[r²SCAN+rVV10] orthorhombic KPd₃Se₃ (space group Imma): density ρ = 5.89 g/cm3, formation energy ΔE_cp relative to the most competing phases = 86 meV atom⁻¹, energy of cohesion = 3.73 eV per atom, total density of states (TDOS) at E_F = 0.25 per eV per atom
[DFT-PBEsol] tetragonal Mo₂W (space group I4/mmm): density ρ = 13.47 g/cm3, mean NN distance = 2.717 Å, unit cell dimension a = 3.137 Å, c = 9.418 Å, average distance from the W site to its 8 nearest neighbors = 2.717 Å